Calculated properties

cubic Cd4OS3 in P-43m, #215 | DFT-HSE06 | calculated VBM–CBM gap: 1.41 eV
Mg3ScAlN4 in P2/m | DFT-r2SCAN | calculated VBM–CBM gap: 2.36 eV
monoclinic C3H3IN2O3 in P2_1/m, #11 | HSE06+D3(BJ) | calculated VBM–CBM gap: 3.93 eV
orthorhombic TiNb6Ga in Amm2, #38 | HSE03+SOC | calculated VBM–CBM gap: 0.00 eV
orthorhombic Ba2Pt8As in Amm2, #38 | DFT-r2SCAN | calculated VBM–CBM gap: 0.00 eV
tetragonal Li5Pt in P4/mmm, #123 | DFT-PBEsol | calculated VBM–CBM gap: 0.00 eV
rhombohedral AuTePSe in R3m, #160 | DFT-r2SCAN (remark: doubtful: the gap is so narrow that the bands may be crossed or inverted) | calculated VBM–CBM gap: 0.08 eV
rhombohedral ZnBeSe2 in R3m, #160 | DFT-r2SCAN | calculated VBM–CBM gap: 2.89 eV